Computed values

## WMoS4 (tungsten molybdenum sulfide) (P-6m2), Mo self-interstitial (Mo_i), Δμ at the growth limit of lowest defect ΔH_f
r2SCAN+rVV10 with HSE06 band edges results
remark: further charges may be stable
ΔE_f(q = +3) with the Fermi energy at the VBM: 2.34 eV
ΔE_f(q = +2) with the Fermi energy at the VBM: 2.82 eV
ΔE_f(q = +1) with the Fermi energy at the VBM: 3.69 eV
ΔE_f(q = 0) with the Fermi energy at the VBM: 4.86 eV
ΔE_f(q = -1) with the Fermi energy at the VBM: 5.86 eV
ΔE_f(q = -2) with the Fermi energy at the VBM: 7.87 eV

## BaRbPSe4 (P2_1/m)
r2SCAN+rVV10 results
convex hull distance ΔE_hull: 0.0 meV atom⁻¹
cohesive energy: 3.72 eV/atom
density: 4.30 g/cm3

## Sr3MgPtO6 (R-3c), holes
HSE06 + spin-orbit coupling results
remark: The holes are so heavy that they may hop rather than move in bands, which the calculation assumes
thermoelectric power at 900 K and a carrier density of 1e+18 cm⁻³: 798 μV K⁻¹
thermoelectric power at 900 K and a carrier density of 1e+19 cm⁻³: 600 μV K⁻¹
thermoelectric power at 900 K and a carrier density of 1e+20 cm⁻³: 401 μV K⁻¹
thermoelectric power at 900 K and a carrier density of 1e+21 cm⁻³: 198 μV K⁻¹

## Ni4As (nickel arsenide) (I4/m)
DFT (r2SCAN) results
formation energy per atom: -0.07 eV/atom

## PrCu3Fe4O12 (praseodymium copper iron oxide) (Im-3)
r2SCAN+U results
O 2p PDOS per atom integrated over occupied states: 5.0
barycentre of the filled part of the O 2p band referenced to the valence band edge E_v: -2.89 eV

## Cu4La2Ge3As (P4mm)
DFT (r2SCAN) results
density of states at the Fermi level: 0.15 per eV per atom

## La2ScAlO6 (lanthanum scandium aluminum oxide) (P2_1/c), temp. 600 K
DFT (r2SCAN) results
lattice thermal conductivity (k_L): 2.7 W m-1 K-1
κ_L (isotopically pure): 2.7 W m-1 K-1
phonon thermal conductivity for a grain size of 100 nm: 2.4 W m-1 K-1
lattice component of thermal diffusivity: 0.85 mm²/s
volumetric specific heat at constant volume: 3.20 MJ/(m³ K)
specific-heat-weighted anharmonic phonon linewidth in percent of frequency: 5.2

## LaNiRhSb2 (lanthanum nickel rhodium antimonide) (P4/nmm)
hybrid DFT (HSE06) results
size of the largest magnetic moment inside any rhodium atomic sphere: 0.49 Bohr magnetons

## CsKMgH4 (Cmcm)
r2SCAN shifted to the HSE06 gap results
photon energy hν at the 1 per micron onset of direct absorption: 4.20 eV
calculated onset energy in excess of the band gap E_g: 0.24 eV
photon energy hν at the 10 per micron onset of direct absorption: 4.40 eV
optical absorption coefficient for vertical transitions at a wavelength of 589 nm: 0.00 per μm
theoretical maximum power conversion efficiency of a 0.5 μm thick solar cell from direct absorption: 0.0 %

## Rb2PmPuO6 (Fm-3m)
r2SCAN shifted to the HSE06 gap results
photon energy hν at the 10 per micron onset of direct absorption: 3.25 eV
optical absorption coefficient for vertical transitions at a wavelength of 589 nm: 0.00 per μm
theoretical maximum power conversion efficiency of a 0.5 μm thick solar cell from direct absorption: 2.6 %

## CaGa3Al4 (P4/mmm)
hybrid DFT (HSE06) results
mean atomic volume: 19.8 Å³/atom

## face-centered cubic Rh(110) grown on trigonal Si3N4(10-10)
r2SCAN+rVV10 results
shortest nearest-neighbor distance across the interface: 2.06 angstrom
interfacial dipole: -1.39 eV